At the r²SCAN level, hexagonal niobium arsenide (NbAs) (P$\bar{6}$m2) shows an avg. on-site spring constant k of Nb of 244 N/m and an avg. on-site spring constant k of As of 203 N/m.
At the r²SCAN level, Ca2Ag4Al3 (Cmce) shows a Ca 3d projected DOS at the Fermi level (states/eV per Ca atom) of 0.38, an Ag 4d projected DOS at the Fermi level (states/eV per Ag atom) of 0.050 and an Al 3p projected DOS at the Fermi level (states/eV per Al atom) of 0.46.
According to r²SCAN with HSE06 band edges, the $\mathrm{Bi_{Si}}$ defect in α-quartz silica (at the chemical potential limit most favorable to the defect) has a formation energy for E$_{F}$ in the middle of the band gap of 2.92 eV.
At the r²SCAN with spin–orbit coupling level, valence-band holes in triclinic C$_{26}$H$_{32}$N$_{4}$O$_{8}$Zn (P$\bar{1}$) (remark: The holes are so heavy that they may hop rather than move in bands, which the calculation assumes) shows a peak τ-scaled power factor σS²/τ at 300 K of 1.4 ×10¹⁰ W/(m K² s), a peak τ-scaled power factor σS²/τ at 600 K of 0.77 ×10¹⁰ W/(m K² s) and a peak τ-scaled power factor σS²/τ at 900 K of 0.52 ×10¹⁰ W/(m K² s).
According to HSE06, Zn on Ga's site in β-Ga2O3 (C2/m) (site 4i at 0.09 0 0.29) (remark: further charges may be stable) has a (0/1−) acceptor level above the valence band of 0.99 eV and a (0/1−) acceptor level below the conduction band of 3.22 eV. Experimentally, Ga2O3 (β, C2/m) has a defect level above the valence band of 0.79 eV (film, for Zn, deep acceptor, Zn on Ga site, Mg-Zn co-doped, optical absorption).
At the r²SCAN+rVV10 level, monoclinic KGaI$_{4}$ (P2$_{1}$/c) shows an E above hull of 0.0 meV atom⁻¹, a cohesive energy (E$_{coh}$) of 2.61 eV/atom, a density ρ of 4.08 g/cc and an energy of formation including the spin-orbit interaction of -0.965 eV/atom.
At the CHGNet 0.3.0 (machine-learned potential) level, tetragonal Ti$_{4}$Ni$_{4}$In$_{2}$BiSb (I$\bar{4}$) shows a min. optical phonon freq. at Γ (imag. as negative) of 47.99 1/cm.
At the r²SCAN level, orthorhombic Ni$_{3}$Rh$_{2}$Cu (Fddd) shows an electric field gradient V$_{zz}$ at Rh of 1.25 ×10²¹ V/m², a rhodium electric field gradient (EFG) asymmetry parameter of 0.97, an electric field gradient V$_{zz}$ at Cu of 0.68 ×10²¹ V/m², a copper electric field gradient (EFG) asymmetry parameter of 0.80, a magnitude of C$_{Q}$(Cu) of 3.64 MHz and a highest nuclear quadrupole resonance frequency of copper of 2.01 MHz.
According to r²SCAN+rVV10, C18H10Cl6N4 (C2/c) has an E above hull of 277 meV atom⁻¹, a cohesive energy (E$_{coh}$) of 5.02 eV/atom and a density ρ of 1.75 g/cc.
At the r²SCAN with spin–orbit coupling level, n-type carriers in tetragonal Li$_{4}$RhH$_{5}$ (I4/mmm) (remark: The undoped crystal's own electrons and holes change the coefficient by 10 μV/K or more up to 10²¹ per cm³ at 300 K, up to 10²¹ at 600 K and up to 10²¹ at 900 K, and the second set's often at heavier doping and lower temperature too. Those values hang on the overlap, and on giving electrons and holes the same relaxation time. r2SCAN can close a real gap) shows a Seebeck coefficient at 900 K and a carrier concentration of 1e+18 cm⁻³ of -2 uV/K, a Seebeck coefficient at 900 K and a carrier concentration of 1e+19 cm⁻³ of -2 uV/K, a Seebeck coefficient at 900 K and a carrier concentration of 1e+20 cm⁻³ of -2 uV/K and a Seebeck coefficient at 900 K and a carrier concentration of 1e+21 cm⁻³ of -1 uV/K.
At the r²SCAN level, Ag2In (I4/mmm) shows an interband part of Im ε(ω) at a photon energy of 0.5 eV of 37, an interband part of Im ε(ω) at a photon energy of 0.75 eV of 28, an interband part of Im ε(ω) at a photon energy of 1 eV of 20, an interband part of Im ε(ω) at a photon energy of 1.25 eV of 19, an interband part of Im ε(ω) at a photon energy of 1.5 eV of 18 and an interband part of Im ε(ω) at a photon energy of 2 eV of 12.
According to r²SCAN+rVV10, tetragonal BaSr$_{3}$Bi$_{2}$O (I4mm) (evaluated at temperature T = 300 K) has a median velocity of phonons carrying heat along the worst-conducting direction of 1.4 km/s and a median τ$_{ph}$ (heat carriers, lowest-κ direction) of 34 ps.